DFT results

| Compound | Symmetry | Functional | E_hull [meV per atom] | E_coh per atom [eV atom⁻¹] | Electronic density of states at the Fermi level N(EF) [per eV per atom] | Unrenormalised electronic heat capacity coefficient [mJ/(mol K²)] | Mass per unit volume [g/cm^3] |
|---|---|---|---|---|---|---|---|
| orthorhombic Rh₅CrTi₂ | Pbam | r²SCAN | 11 | 5.63 | 0.69 | 12.96 | 9.79 |
| tetragonal RhMgGe₄ | I4/mcm | r²SCAN | 161 | 3.92 | 0.31 | 4.38 | 6.55 |